Calculated properties

compound; symmetry; method; Si–neighbour distance averaged over the 9 closest atoms [angstrom]; Ge–neighbour distance averaged over the 9 closest atoms [angstrom]
Ge3 Hf4 Si1; Pm; DFT-r2SCAN; 2.720; 2.754